Simulation summary

Ge(SO4)2 [R3] by DFT (r2SCAN) => elastic stiffness C15 -1.0 GPa
C6H18N4O4 [P21/c] by r2SCAN+rVV10 => elastic stiffness C46 -2.6 GPa
Hg2SnSe4 [I-4] by r2SCAN+rVV10 => elastic stiffness C11 49.8 GPa, elastic stiffness C12 34.0 GPa, elastic stiffness C13 27.1 GPa, elastic stiffness C33 43.9 GPa, elastic stiffness C44 20.5 GPa, elastic stiffness C66 28.4 GPa
CaBi2SnO6 [R3] by DFT (r2SCAN) => elastic stiffness C11 148 GPa, elastic stiffness C12 105 GPa, elastic stiffness C13 35.7 GPa, elastic stiffness C33 98.8 GPa, elastic stiffness C44 31.3 GPa, elastic stiffness C14 6.2 GPa
Co2Ge3 [C2/c] by DFT (r2SCAN) => elastic stiffness C44 93.7 GPa, elastic stiffness C55 116 GPa, elastic stiffness C66 61.4 GPa, elastic stiffness C15 23.4 GPa, elastic stiffness C25 -14.0 GPa, elastic stiffness C35 5.2 GPa
Cu6FeGeSe8 [F-43m] by DFT (r2SCAN) => elastic stiffness C11 86.1 GPa, elastic stiffness C12 64.4 GPa, elastic stiffness C44 25.5 GPa
Pt2Ag2Au3 [C2/m] by DFT (r2SCAN) => elastic stiffness C44 46.9 GPa, elastic stiffness C55 32.7 GPa, elastic stiffness C66 24.6 GPa, elastic stiffness C15 -12.1 GPa, elastic stiffness C25 -9.1 GPa, elastic stiffness C35 17.9 GPa
C8H22CeCl3O3 [P-1] by r2SCAN+rVV10 => elastic stiffness C24 0.6 GPa, elastic stiffness C25 0.5 GPa, elastic stiffness C26 -3.1 GPa, elastic stiffness C34 -0.6 GPa, elastic stiffness C35 -1.1 GPa, elastic stiffness C36 0.0 GPa
TiMoTe3F [P3m1] by r2SCAN+rVV10 and HSE06 => elastic stiffness C11 128 GPa, elastic stiffness C12 36.8 GPa, elastic stiffness C13 15.3 GPa, elastic stiffness C33 42.5 GPa, elastic stiffness C44 15.5 GPa, elastic stiffness C14 3.3 GPa
Mg2IrZn [Cmcm] by DFT (r2SCAN) => elastic stiffness C11 151 GPa, elastic stiffness C12 49.7 GPa, elastic stiffness C13 47.7 GPa, elastic stiffness C22 201 GPa, elastic stiffness C23 59.9 GPa, elastic stiffness C33 183 GPa
Ga4SnO7 [Pmn21] by DFT (r2SCAN) => elastic stiffness C11 98.3 GPa, elastic stiffness C12 31.1 GPa, elastic stiffness C13 17.0 GPa, elastic stiffness C22 103 GPa, elastic stiffness C23 16.0 GPa, elastic stiffness C33 68.0 GPa
Y6Si2SbSe3 [C2/m] by r2SCAN+rVV10 => elastic stiffness C46 -9.3 GPa
Y8CoGa2 [C2/m] by DFT (r2SCAN) => elastic stiffness C44 39.3 GPa, elastic stiffness C55 12.1 GPa, elastic stiffness C66 40.6 GPa, elastic stiffness C15 0.9 GPa, elastic stiffness C25 1.3 GPa, elastic stiffness C35 -8.3 GPa
Hf6NiAs2 [P-62m] by DFT (r2SCAN) => elastic stiffness C11 254 GPa, elastic stiffness C12 93.5 GPa, elastic stiffness C13 97.1 GPa, elastic stiffness C33 223 GPa, elastic stiffness C44 103 GPa
TlFeO3 [Pnma] by r2SCAN+U => elastic stiffness C44 78.5 GPa, elastic stiffness C55 58.7 GPa, elastic stiffness C66 76.7 GPa
MgSiSe3 [P2_1/c] by r2SCAN+rVV10 => elastic stiffness C11 51.0 GPa, elastic stiffness C12 22.0 GPa, elastic stiffness C13 14.2 GPa, elastic stiffness C22 61.2 GPa, elastic stiffness C23 11.6 GPa, elastic stiffness C33 39.4 GPa
Ni9In2Ga [P4/mmm] by DFT (r2SCAN) => elastic stiffness C11 243 GPa, elastic stiffness C12 149 GPa, elastic stiffness C13 152 GPa, elastic stiffness C33 239 GPa, elastic stiffness C44 115 GPa, elastic stiffness C66 115 GPa
RbAgCu2Cl4 [I222] by r2SCAN+rVV10 => elastic stiffness C11 34.0 GPa, elastic stiffness C12 17.9 GPa, elastic stiffness C13 14.3 GPa, elastic stiffness C22 27.7 GPa, elastic stiffness C23 10.4 GPa, elastic stiffness C33 22.5 GPa
orthorhombic Pr2NiO4 [Cmce] by r2SCAN+U => elastic stiffness C11 235 GPa, elastic stiffness C12 102 GPa, elastic stiffness C13 107 GPa, elastic stiffness C22 291 GPa, elastic stiffness C23 116 GPa, elastic stiffness C33 189 GPa
Th2CoB10 [Pbam] by DFT (r2SCAN) => elastic stiffness C44 142 GPa, elastic stiffness C55 145 GPa, elastic stiffness C66 217 GPa
Ni8SiB2 [C2/m] by DFT (r2SCAN) => elastic stiffness C44 77.7 GPa, elastic stiffness C55 93.3 GPa, elastic stiffness C66 13.8 GPa, elastic stiffness C15 -24.2 GPa, elastic stiffness C25 9.6 GPa, elastic stiffness C35 -0.5 GPa
Nb5As4 [I4/m] by DFT (r2SCAN) => elastic stiffness C16 8.2 GPa
DyAgSn [P6_3mc] by DFT (r2SCAN) => elastic stiffness C11 149 GPa, elastic stiffness C12 71.6 GPa, elastic stiffness C13 41.0 GPa, elastic stiffness C33 122 GPa, elastic stiffness C44 53.7 GPa
Bi3AsTe3 [P2_1/m] by r2SCAN+rVV10 => elastic stiffness C44 14.6 GPa, elastic stiffness C55 12.3 GPa, elastic stiffness C66 22.6 GPa, elastic stiffness C15 -1.2 GPa, elastic stiffness C25 -0.1 GPa, elastic stiffness C35 -4.6 GPa